strained cells' levels (r²SCAN, without spin-orbit coupling) run on Ga12ZnBa4Ge4P6 (space group I-43m, cubic), temperature: 600, bands: hse06, carriers: electrons, doping: 19 finished: conduction-band deformation potential = 1.1 eV
r²SCAN+SOC run on CuRh2Ni7 (space group P-1, triclinic) finished: spin part of the magnetisation = 0.71 T
r²SCAN+rVV10 run on CdKICl2 (space group Cmcm, orthorhombic) finished: hole eff. mass (a direction) = 2.2 m0, mh* (∥ c) = 2.4 m0, b-axis hole effective mass = 8.0 m0
DFT-r2SCAN run on Pd3IrLa2Ge4 (space group P4mm, tetragonal) finished: (ρλ)_max (worst transport axis) = 46.7 ×10⁻¹⁶ Ω m²